Simulation summary

r2SCAN meta-GGA gives Na<sub>3</sub>BiSb<sub>2</sub>Se<sub>6</sub> [P-1] a density of 5.10 g/cm3, a formation energy ΔE<sub>cp</sub> relative to the most competing phases of 19 meV/atom and an energy of cohesion of 2.92 eV atom⁻¹.